monoclinic yttrium nickel germanide Y2NiGe in P21/m was studied in r2SCAN meta-GGA, where its formation energy from the elements equals -0.72 eV per atom.

Within r2SCAN meta-GGA, trigonal barium calcium oxide BaCa2O3 in P-3m1 is found to have a volume of 15.8 Å³ per atom.

Within r2SCAN with HSE06's shift, amorphous 45.4In2O3–46.2ZnO–8.5Ga2O3 (mol%) (remark: a learned potential made the glass) is found to have a n (λ = 633 nm) of 2.108.

Within r2SCAN meta-GGA, MgIr2O6 in P42/mnm is found to have a plasmonic FOM (−Re ε/Im ε) at 633 nm of 0.09, an absorptance averaged over the solar spectrum in the opaque limit of 61 %, a fraction of daylight transmitted by a 10-nm-thick film of 63 %, a width of the energy range where the principal components of Re ε differ in sign of 0.00 eV and an average interband dielectric loss factor ε″ over the 800–2500 nm band of 21.

Within r2SCAN meta-GGA, monoclinic silver zinc ruthenium oxide Ag2ZnRuO4 in C2/c is found to have a density of 7.32 g/cc, an energy above the convex hull of competing phases of 9 meV per atom, an atomization energy per atom of 4.02 eV per atom and a density of states at the Fermi energy of 0.03 per eV per atom.

Within r2SCAN meta-GGA, orthorhombic Ti-Nb-Pd compound Ti4Nb3Pd in Pmmm is found to have an EFG tensor eigenvalue V_zz for Pd of 9.26 ×10²¹ V/m², an EFG asymmetry parameter η at the Pd site of 0.33, a Pd quadrupolar coupling constant C_Q (absolute value) of 148 MHz and a highest pure quadrupole resonance frequency of palladium of 43.4 MHz.

Within r2SCAN meta-GGA, perovskite GaYO3 in Pnma is found to have a C11 of 315 GPa, a C12 of 152 GPa, a C13 of 143 GPa, a C22 of 298 GPa, a C23 of 140 GPa and a C33 of 322 GPa.

Within r2SCAN+rVV10, tetragonal barium silver selenide BaAgSe2 in P4/nmm is found to have an Ag 4d PDOS per atom integrated over occupied states of 9.9, an E_F-referenced center of mass of the occupied Ag 4d partial DOS of -5.03 eV, a Ba 5p PDOS per atom integrated over occupied states of 6.0, an E_F-referenced center of mass of the occupied Ba 5p partial DOS of -13.68 eV, a Se 4p PDOS per atom integrated over occupied states of 4.9 and an E_F-referenced center of mass of the occupied Se 4p partial DOS of -3.28 eV.